* NaYMgWO6 in P21, electron transport: HSE06+SOC (remark: The electrons are so heavy that they may hop rather than move in bands, which the calculation assumes) highest power factor over relaxation time (300 K) 7.3 ×10¹⁰ W/(m K² s), highest power factor over relaxation time (600 K) 11 ×10¹⁰ W/(m K² s), highest power factor over relaxation time (900 K) 11 ×10¹⁰ W/(m K² s)